Computed values

## trigonal SnGa$_{2}$Au$_{2}$Ba (P$\bar{3}$m1)
DFT (r2SCAN) results
Im ε$_{inter}$ at ħω = 3 eV: 12
Im ε$_{inter}$ at ħω = 5 eV: 4.1

## monoclinic Au$_{2}$Ag$_{2}$Mg$_{3}$ (C2/m)
DFT (r2SCAN) results
Im ε$_{inter}$ at ħω = 0.5 eV: 52
Im ε$_{inter}$ at ħω = 0.75 eV: 44
Im ε$_{inter}$ at ħω = 1 eV: 30
Im ε$_{inter}$ at ħω = 1.25 eV: 14
Im ε$_{inter}$ at ħω = 1.5 eV: 9.9
Im ε$_{inter}$ at ħω = 2 eV: 11

## orthorhombic Au$_{6}$Cu$_{5}$Rh (Immm)
DFT (r2SCAN) results
Im ε$_{inter}$ at ħω = 3 eV: 8.8
Im ε$_{inter}$ at ħω = 5 eV: 5.3

## BaAg6In6 (Immm)
DFT (r2SCAN) results
Im ε$_{inter}$ at ħω = 0.5 eV: 88
Im ε$_{inter}$ at ħω = 0.75 eV: 69
Im ε$_{inter}$ at ħω = 1 eV: 61
Im ε$_{inter}$ at ħω = 1.25 eV: 48
Im ε$_{inter}$ at ħω = 1.5 eV: 37
Im ε$_{inter}$ at ħω = 2 eV: 22

## Ba3Pd4Sb4 (C2/m)
r2SCAN+rVV10 results
Im ε$_{inter}$ at ħω = 0.5 eV: 31
Im ε$_{inter}$ at ħω = 0.75 eV: 23
Im ε$_{inter}$ at ħω = 1 eV: 20
Im ε$_{inter}$ at ħω = 1.25 eV: 14
Im ε$_{inter}$ at ħω = 1.5 eV: 13
Im ε$_{inter}$ at ħω = 2 eV: 8.3

## monoclinic AuAgMg$_{4}$ (C2/m)
DFT (r2SCAN) results
Im ε$_{inter}$ at ħω = 3 eV: 5.9
Im ε$_{inter}$ at ħω = 5 eV: 1.7

## YZnIn6 (P4/mmm)
DFT (r2SCAN) results
Im ε$_{inter}$ at ħω = 3 eV: 9.9
Im ε$_{inter}$ at ħω = 5 eV: 3.0

## tetragonal Ru$_{2}$Nb$_{2}$Y (I4/mmm)
DFT (r2SCAN) results
Im ε$_{inter}$ at ħω = 3 eV: 22
Im ε$_{inter}$ at ħω = 5 eV: 15

## monoclinic Mo$_{3}$Ta$_{5}$ (C2/m)
DFT (r2SCAN) results
Im ε$_{inter}$ at ħω = 3 eV: 22
Im ε$_{inter}$ at ħω = 5 eV: 17

## orthorhombic Au$_{3}$Ag$_{3}$Cu$_{2}$ (Immm)
DFT (r2SCAN) results
Im ε$_{inter}$ at ħω = 3 eV: 5.4
Im ε$_{inter}$ at ħω = 5 eV: 4.4

## trigonal Bi$_{6}$PtBa$_{2}$ (P$\bar{3}$m1)
r2SCAN+rVV10 results
Im ε$_{inter}$ at ħω = 0.5 eV: 83
Im ε$_{inter}$ at ħω = 0.75 eV: 52
Im ε$_{inter}$ at ħω = 1 eV: 50
Im ε$_{inter}$ at ħω = 1.25 eV: 35
Im ε$_{inter}$ at ħω = 1.5 eV: 27
Im ε$_{inter}$ at ħω = 2 eV: 20

## cubic OsAmRa$_{2}$O$_{6}$ (Fm$\bar{3}$m)
DFT (r2SCAN) results
Im ε$_{inter}$ at ħω = 0.5 eV: 6.1
Im ε$_{inter}$ at ħω = 0.75 eV: 3.5
Im ε$_{inter}$ at ħω = 1 eV: 3.9
Im ε$_{inter}$ at ħω = 1.25 eV: 3.5
Im ε$_{inter}$ at ħω = 1.5 eV: 6.9
Im ε$_{inter}$ at ħω = 2 eV: 1.4

## cubic PdRhFe$_{4}$ (F$\bar{4}$3m)
DFT (r2SCAN) results
Im ε$_{inter}$ at ħω = 0.5 eV: 45
Im ε$_{inter}$ at ħω = 0.75 eV: 29
Im ε$_{inter}$ at ħω = 1 eV: 33
Im ε$_{inter}$ at ħω = 1.25 eV: 25
Im ε$_{inter}$ at ħω = 1.5 eV: 28
Im ε$_{inter}$ at ħω = 2 eV: 25

## cubic SnPtPdY (F$\bar{4}$3m)
DFT (r2SCAN) results
Im ε$_{inter}$ at ħω = 3 eV: 6.4
Im ε$_{inter}$ at ħω = 5 eV: 11

## orthorhombic Rh$_{6}$Mg$_{5}$As (Immm)
DFT (r2SCAN) results
Im ε$_{inter}$ at ħω = 0.5 eV: 46
Im ε$_{inter}$ at ħω = 0.75 eV: 31
Im ε$_{inter}$ at ħω = 1 eV: 29
Im ε$_{inter}$ at ħω = 1.25 eV: 19
Im ε$_{inter}$ at ħω = 1.5 eV: 19
Im ε$_{inter}$ at ħω = 2 eV: 17

## orthorhombic PdRhYLa (Amm2)
DFT (r2SCAN) results
Im ε$_{inter}$ at ħω = 3 eV: 12
Im ε$_{inter}$ at ħω = 5 eV: 7.4

## Y4RuCd (F-43m)
DFT (r2SCAN) results
Im ε$_{inter}$ at ħω = 0.5 eV: 60
Im ε$_{inter}$ at ħω = 0.75 eV: 39
Im ε$_{inter}$ at ħω = 1 eV: 38
Im ε$_{inter}$ at ħω = 1.25 eV: 36
Im ε$_{inter}$ at ħω = 1.5 eV: 24
Im ε$_{inter}$ at ħω = 2 eV: 22

## Sc4CuC2Bi (P-6m2)
DFT (r2SCAN) results
Im ε$_{inter}$ at ħω = 3 eV: 13
Im ε$_{inter}$ at ħω = 5 eV: 6.2

## hexagonal AuTa$_{4}$SiC$_{2}$ (P$\bar{6}$m2)
DFT (r2SCAN) results
Im ε$_{inter}$ at ħω = 0.5 eV: 36
Im ε$_{inter}$ at ħω = 0.75 eV: 39
Im ε$_{inter}$ at ħω = 1 eV: 40
Im ε$_{inter}$ at ħω = 1.25 eV: 41
Im ε$_{inter}$ at ħω = 1.5 eV: 38
Im ε$_{inter}$ at ħω = 2 eV: 18

## Ba2ZnIn2 (C2/m)
DFT (r2SCAN) results
Im ε$_{inter}$ at ħω = 0.5 eV: 50
Im ε$_{inter}$ at ħω = 0.75 eV: 32
Im ε$_{inter}$ at ħω = 1 eV: 22
Im ε$_{inter}$ at ħω = 1.25 eV: 18
Im ε$_{inter}$ at ħω = 1.5 eV: 19
Im ε$_{inter}$ at ħω = 2 eV: 16

## CaHf4Ir5 (P4/mmm)
DFT (r2SCAN) results
Im ε$_{inter}$ at ħω = 3 eV: 10
Im ε$_{inter}$ at ħω = 5 eV: 14

## hexagonal AlNiTm (P$\bar{6}$2m)
DFT (r2SCAN) results
Im ε$_{inter}$ at ħω = 0.5 eV: 49
Im ε$_{inter}$ at ħω = 0.75 eV: 41
Im ε$_{inter}$ at ħω = 1 eV: 29
Im ε$_{inter}$ at ħω = 1.25 eV: 25
Im ε$_{inter}$ at ħω = 1.5 eV: 15
Im ε$_{inter}$ at ħω = 2 eV: 19

## tetragonal SnInPd$_{2}$Ba (P4/nmm)
DFT (r2SCAN) results
Im ε$_{inter}$ at ħω = 0.5 eV: 56
Im ε$_{inter}$ at ħω = 0.75 eV: 46
Im ε$_{inter}$ at ħω = 1 eV: 46
Im ε$_{inter}$ at ħω = 1.25 eV: 35
Im ε$_{inter}$ at ħω = 1.5 eV: 20
Im ε$_{inter}$ at ħω = 2 eV: 9.3

## hexagonal Mg$_{15}$La (P$\bar{6}$m2)
DFT (r2SCAN) results
Im ε$_{inter}$ at ħω = 0.5 eV: 161
Im ε$_{inter}$ at ħω = 0.75 eV: 119
Im ε$_{inter}$ at ħω = 1 eV: 76
Im ε$_{inter}$ at ħω = 1.25 eV: 47
Im ε$_{inter}$ at ħω = 1.5 eV: 32
Im ε$_{inter}$ at ħω = 2 eV: 15